Within r2SCAN+U, monoclinic Li2CrV3O8 in No. 15 is found to have a net moment per formula unit of 1.00 μB.
Within PBE+U, CuNi2P2O8 in P21/c is found to have a net moment per formula unit of 3.00 μB.
cubic BaLaFe2O6 in No. 225 was studied in DFT-r2SCAN (remark: other calculations of this phase find no net moment), where its net moment per formula unit equals 8.57 μB.
Within DFT-r2SCAN, Ba3PdCd3 in Imm2 is found to have a net moment per formula unit of 0.00 μB.